{"formula": "monoclinic BiCdO2Cl", "sg": "C2/m", "xc": "r²SCAN+rVV10", "cell volume [Å³]": 397.8, "number of atoms in the cell": 20, "volume per atom [Å³]": 19.89}
{"formula": "trigonal GeSiO4", "sg": "P-3m1", "xc": "rigid-ion Morse (force field)", "cell volume [Å³]": 226.8, "number of formula units Z": 2}
{"formula": "BaSCl", "sg": "C2/m", "xc": "PET-MAD-S 1.6 (machine-learned potential)", "cell volume (12 atoms) [Å³]": 356.6}
{"formula": "MgCu2-type GdAl2", "xc": "PBEsol, at 300 K with vibrations, on the crystal relaxed again in that", "cell volume [Å³]": 486.5, "number of formula units Z": 8, "volume per atom [Å³]": 20.27}